crystal	space group	method	result
Zn2CdBeP8	C2, no. 5	r²SCAN+rVV10	unit cell volume 934.6 Å³; number of formula units Z 4
rutile SnO2	P42/mnm	HSEsol	cell volume V 70.62 Å³; number of atoms in the cell 6; volume per atom 11.77 Å³
Al3InN4	Pm-3m	PET-OMAD-S (machine-learned potential)	conventional cell volume 76.78 Å³; number of formula units Z 1
monoclinic AlGaO3	C2/m, no. 12	LDA	volume of the conventional unit cell (20 atoms) 196.9 Å³
CdCN2	C2/m	LDA	unit cell volume 101.4 Å³; number of formula units Z 2; volume per atom 12.67 Å³
Al4InCuY	P4/mmm, no. 123	MS-B86bl	volume of the unit cell (Z = 1) 133.4 Å³; volume per atom 19.06 Å³
CaMg3	Pm-3m, no. 221	WC	volume of the unit cell (Z = 1) 106.0 Å³
CdLa3O	Pm-3m, no. 221	PBEsol	cell volume 125.7 Å³; number of formula units Z 1
Cd4MgS5	I-4m2, no. 119	PET-OMAD-S (machine-learned potential)	volume of the conventional unit cell 485.5 Å³; number of formula units Z 2; volume per atom 24.28 Å³
K2Na4Te3	I4/mmm	r2SCAN	conventional cell volume (18 atoms) 613.6 Å³
cubic double perovskite TaScPb2O6	-	PW91	conventional cell volume (Z = 4) 548.2 Å³; volume per atom 13.70 Å³
BeKH3	Pnma, no. 62	r²SCAN+rVV10	unit cell volume 257.0 Å³; number of formula units Z 4; volume per atom 12.85 Å³